Simulation summary

Crystal  Symmetry  Method  N(E) within ~0.4 eV of E_F [states/eV per atom]  Hill shear modulus [GPa]  Young's modulus E in the Hill approximation [GPa]  Highest Γ-point phonon frequency of the simulation cell [cm⁻¹]  Mixing enthalpy with respect to Pm3̄m MgTl and Pm3̄m MgAg [meV per atom]  Poisson's ratio (Hill)
Ag₃Mg₄Tl  Im3̄m  DFT-PBEsol  0.274  22.49  60.41  265.0  32.16  0.343